First-principles data

According to r2SCAN+rVV10 with HSE06 band edges, trigonal La2O3(0001) on a RbNdSe2(0001) substrate (remark: 4f levels left out) has a valence-band edge of the film above that of the substrate of -4.46 eV and a conduction-band edge of the film above that of the substrate of -1.70 eV.
According to r2SCAN+rVV10 with HSE06 band edges, cubic ZrO2(111) on a ZnSnSb2(101) substrate has a valence-band edge of the film above that of the substrate of -4.21 eV and a conduction-band edge of the film above that of the substrate of 0.42 eV.
At the r2SCAN+rVV10 with HSE06 band edges level, P21/m Bi2In4S9(101) on R-3m RbDyS2(0001) (remark: 4f levels left out) shows a valence-band edge of the film above that of the substrate of -0.94 eV and a conduction-band edge of the film above that of the substrate of -1.78 eV.
At the r2SCAN+rVV10 with HSE06 band edges level, CuAlSe2(101) on an InGaAs2(100) [zincblende (110)] substrate shows a valence-band edge of the film above that of the substrate of -0.401 eV and a conduction-band edge of the film above that of the substrate of 1.35 eV.
According to r2SCAN+rVV10 with HSE06 band edges, rhombohedral Al2O3(01-12) on a Cr2O3(01-12) substrate, fit 2 has a valence-band edge of the film above that of the substrate of -1.33 eV and a conduction-band edge of the film above that of the substrate of 2.32 eV.
According to r2SCAN+rVV10 with HSE06 band edges, RbTbS2(10-11) on a Mg2Si(111) substrate, fit 3 (remark: 4f levels left out) has a valence-band edge of the film above that of the substrate of -2.69 eV and a conduction-band edge of the film above that of the substrate of -0.104 eV.
At the r2SCAN+rVV10 with HSE06 band edges level, ZnSe(110) on a ZnF2(110) substrate, fit 2 shows a valence-band edge of the film above that of the substrate of 3.74 eV and a conduction-band edge of the film above that of the substrate of -0.0717 eV.
At the r2SCAN+rVV10 with HSE06 band edges level, CaO2H2(0001) on a LaVO4(010) substrate shows a valence-band edge of the film above that of the substrate of 0.68 eV and a conduction-band edge of the film above that of the substrate of 1.70 eV.